We ran r²SCAN on Sc3PtCu2In3 in P-62m and found that its number of 5s electrons per indium atom in filled states is 1.2, its DOS-weighted average of E − EF over occupied In 5s states is -6.04 eV, its number of 5p electrons per indium atom in filled states is 2.6 and its DOS-weighted average of E − EF over occupied In 5p states is -2.69 eV.
We ran r2SCAN+U on Cr(SO4)2 in P1 and found that its number of 3d electrons per chromium atom in filled states is 4.0, its mean energy of the filled chromium 3d states measured from the valence band edge is -3.11 eV, its number of 3p electrons per sulfur atom in filled states is 1.2, its mean energy of the filled sulfur 3p states measured from the valence band edge is -6.39 eV, its number of 2p electrons per oxygen atom in filled states is 4.8 and its mean energy of the filled oxygen 2p states measured from the valence band edge is -3.29 eV.
We ran r²SCAN on Sr2Pt4Sn3Ge in P-4m2 and found that its number of 4s electrons per germanium atom in filled states is 1.6, its DOS-weighted average of E − EF over occupied Ge 4s states is -8.65 eV, its number of 4p electrons per germanium atom in filled states is 3.0 and its DOS-weighted average of E − EF over occupied Ge 4p states is -3.26 eV.
We ran r²SCAN on La3Bi13Ti12O48 in P1 and found that its number of 6p electrons per bismuth atom in filled states is 1.3, its mean energy of the filled bismuth 6p states measured from the valence band edge is -3.60 eV, its number of 3d electrons per titanium atom in filled states is 2.0, its mean energy of the filled titanium 3d states measured from the valence band edge is -3.16 eV, its number of 2p electrons per oxygen atom in filled states is 4.9 and its mean energy of the filled oxygen 2p states measured from the valence band edge is -2.41 eV.
When ZrTi2B6 in P6/mmm is calculated with r²SCAN, the number of 4d electrons per zirconium atom in filled states is 3.1, the DOS-weighted average of E − EF over occupied Zr 4d states is -4.10 eV, the number of 3d electrons per titanium atom in filled states is 2.8, the DOS-weighted average of E − EF over occupied Ti 3d states is -3.07 eV, the number of 2p electrons per boron atom in filled states is 2.5 and the DOS-weighted average of E − EF over occupied B 2p states is -5.10 eV.
When La2MgAu4Ge3 in P-4m2 is calculated with r²SCAN, the number of 4s electrons per germanium atom in filled states is 1.5, the DOS-weighted average of E − EF over occupied Ge 4s states is -8.83 eV, the number of 4p electrons per germanium atom in filled states is 3.2 and the DOS-weighted average of E − EF over occupied Ge 4p states is -3.24 eV.
When P11H3 in Cm is calculated with r2SCAN+rVV10, the number of 3p electrons per phosphorus atom in filled states is 3.3, the mean energy of the filled phosphorus 3p states measured from the valence band edge is -4.08 eV, the number of 1s electrons per hydrogen atom in filled states is 0.8 and the mean energy of the filled hydrogen 1s states measured from the valence band edge is -5.99 eV.
We ran r²SCAN on SrLa3Ni8 in R3m and found that its number of 5d electrons per lanthanum atom in filled states is 2.7, its DOS-weighted average of E − EF over occupied La 5d states is -2.68 eV, its number of 4f electrons per lanthanum atom in filled states is 0.3, its DOS-weighted average of E − EF over occupied La 4f states is -1.85 eV, its number of 3d electrons per nickel atom in filled states is 8.9 and its DOS-weighted average of E − EF over occupied Ni 3d states is -1.80 eV.
When NiPtTaO6 in P42nm is calculated with r2SCAN+U, the number of 2p electrons per oxygen atom in filled states is 4.9 and the DOS-weighted average of E − EF over occupied O 2p states is -3.48 eV.
We ran r²SCAN on Y2Ni4GeP3 in P-4m2 and found that its number of 4p electrons per germanium atom in filled states is 2.9, its DOS-weighted average of E − EF over occupied Ge 4p states is -4.41 eV, its number of 3p electrons per phosphorus atom in filled states is 3.8 and its DOS-weighted average of E − EF over occupied P 3p states is -4.77 eV.
We ran r²SCAN on Sc4Rh2PtIn in R-3m and found that its number of 3d electrons per scandium atom in filled states is 1.8, its DOS-weighted average of E − EF over occupied Sc 3d states is -2.50 eV, its number of 4d electrons per rhodium atom in filled states is 8.4, its DOS-weighted average of E − EF over occupied Rh 4d states is -2.60 eV, its number of 5d electrons per platinum atom in filled states is 8.9 and its DOS-weighted average of E − EF over occupied Pt 5d states is -4.12 eV.
We ran r²SCAN on LiBaBO3 in P21/c and found that its number of 5p electrons per barium atom in filled states is 5.9, its mean energy of the filled barium 5p states measured from the valence band edge is -10.69 eV, its number of 2p electrons per boron atom in filled states is 1.1, its mean energy of the filled boron 2p states measured from the valence band edge is -3.99 eV, its number of 2p electrons per oxygen atom in filled states is 5.2 and its mean energy of the filled oxygen 2p states measured from the valence band edge is -2.36 eV.
When Zr2Pt2Zn3 in C2/m is calculated with r²SCAN, the number of 4d electrons per zirconium atom in filled states is 3.3, the DOS-weighted average of E − EF over occupied Zr 4d states is -2.40 eV, the number of 5d electrons per platinum atom in filled states is 9.0, the DOS-weighted average of E − EF over occupied Pt 5d states is -3.94 eV, the number of 3d electrons per zinc atom in filled states is 9.9 and the DOS-weighted average of E − EF over occupied Zn 3d states is -7.46 eV.
We ran r²SCAN on La2Rh2Zn15 in R-3m and found that its number of 3d electrons per zinc atom in filled states is 10 and its DOS-weighted average of E − EF over occupied Zn 3d states is -7.57 eV.
We ran r²SCAN on Y3Ir7Ga2 in R-3m and found that its number of 4p electrons per gallium atom in filled states is 2.2 and its DOS-weighted average of E − EF over occupied Ga 4p states is -4.25 eV.
We ran r²SCAN on TlAu(IO3)4 in C2 and found that its number of 6s electrons per thallium atom in filled states is 2.0, its mean energy of the filled thallium 6s states measured from the valence band edge is -1.96 eV, its number of 6p electrons per thallium atom in filled states is 0.5, its mean energy of the filled thallium 6p states measured from the valence band edge is -2.96 eV, its number of 5d electrons per gold atom in filled states is 8.8 and its mean energy of the filled gold 5d states measured from the valence band edge is -3.76 eV.
We ran r²SCAN on La2RhIn3 in Pmm2 and found that its number of 5d electrons per lanthanum atom in filled states is 2.1, its DOS-weighted average of E − EF over occupied La 5d states is -2.02 eV, its number of 4f electrons per lanthanum atom in filled states is 0.2, its DOS-weighted average of E − EF over occupied La 4f states is -1.27 eV, its number of 4d electrons per rhodium atom in filled states is 8.4 and its DOS-weighted average of E − EF over occupied Rh 4d states is -1.93 eV.
When Cu9Zn2Ga in P4/mmm is calculated with r²SCAN, the number of 3d electrons per copper atom in filled states is 9.8, the DOS-weighted average of E − EF over occupied Cu 3d states is -3.28 eV, the number of 3d electrons per zinc atom in filled states is 10, the DOS-weighted average of E − EF over occupied Zn 3d states is -7.71 eV, the number of 4s electrons per gallium atom in filled states is 1.4 and the DOS-weighted average of E − EF over occupied Ga 4s states is -7.11 eV.
We ran r²SCAN on SrAg2Al2 in I4/mmm and found that its number of 4d electrons per silver atom in filled states is 9.8, its DOS-weighted average of E − EF over occupied Ag 4d states is -5.46 eV, its number of 3p electrons per aluminum atom in filled states is 2.5 and its DOS-weighted average of E − EF over occupied Al 3p states is -2.70 eV.
When Rb4BeSb2 in R-3m is calculated with r2SCAN+rVV10, the number of 4p electrons per rubidium atom in filled states is 6.0, the mean energy of the filled rubidium 4p states measured from the valence band edge is -11.87 eV, the number of 5s electrons per antimony atom in filled states is 1.6, the mean energy of the filled antimony 5s states measured from the valence band edge is -7.87 eV, the number of 5p electrons per antimony atom in filled states is 4.4 and the mean energy of the filled antimony 5p states measured from the valence band edge is -0.79 eV.
When SrIn4Sn4 in P42/nmc is calculated with r²SCAN, the number of 5s electrons per indium atom in filled states is 1.2, the DOS-weighted average of E − EF over occupied In 5s states is -5.39 eV, the number of 5p electrons per indium atom in filled states is 2.0, the DOS-weighted average of E − EF over occupied In 5p states is -3.54 eV, the number of 5s electrons per tin atom in filled states is 1.6 and the DOS-weighted average of E − EF over occupied Sn 5s states is -6.37 eV.
When TaNb6Mo5 in Cmmm is calculated with r²SCAN, the number of 5d electrons per tantalum atom in filled states is 3.9, the DOS-weighted average of E − EF over occupied Ta 5d states is -1.80 eV, the number of 4d electrons per niobium atom in filled states is 4.2, the DOS-weighted average of E − EF over occupied Nb 4d states is -2.00 eV, the number of 4d electrons per molybdenum atom in filled states is 5.3 and the DOS-weighted average of E − EF over occupied Mo 4d states is -1.93 eV.
When La2PtAu3Ge4 in P-4m2 is calculated with r²SCAN, the number of 5d electrons per gold atom in filled states is 9.5, the DOS-weighted average of E − EF over occupied Au 5d states is -5.51 eV, the number of 4s electrons per germanium atom in filled states is 1.5, the DOS-weighted average of E − EF over occupied Ge 4s states is -8.80 eV, the number of 4p electrons per germanium atom in filled states is 2.9 and the DOS-weighted average of E − EF over occupied Ge 4p states is -3.59 eV.
We ran r²SCAN on MgTi in Cmme and found that its number of 3d electrons per titanium atom in filled states is 3.0 and its DOS-weighted average of E − EF over occupied Ti 3d states is -1.41 eV.